Simulation summary

MgCrSi2O6 [C2/c, #15]; r2SCAN+U; magnetic moment 0.00 Bohr magnetons per atom
GaCrTaO6 [P4_2nm, #102]; r2SCAN+U; N_v at 300 K 8.1e+19 per cm³; valence-band separation E_v1 − E_v2 within the VBM spin channel 0.00 eV; energy separation between the spin-up and spin-down valence-band maxima 0.25 eV
Zr3NiIrAuZn3 [P-6, #174]; r2SCAN; average volume per atom 16.9 Å³/atom
Mg2Ni3Sn2 [R3m, #160]; r2SCAN; elastic tensor component C11 179 GPa; elastic tensor component C12 88.5 GPa; elastic tensor component C13 57.1 GPa; elastic tensor component C33 191 GPa; elastic tensor component C44 48.8 GPa; elastic tensor component C14 -18.0 GPa